Simulation summary

Compound & Space group & Method & Imaginary part of the interband dielectric function at 0.5 eV & Imaginary part of the interband dielectric function at 0.75 eV & Imaginary part of the interband dielectric function at 1 eV & Imaginary part of the interband dielectric function at 1.25 eV & Imaginary part of the interband dielectric function at 1.5 eV & Imaginary part of the interband dielectric function at 2 eV \\
\hline
SrPtZn4 & P-6m2 & r2SCAN & 133 & 52 & 27 & 17 & 14 & 11 \\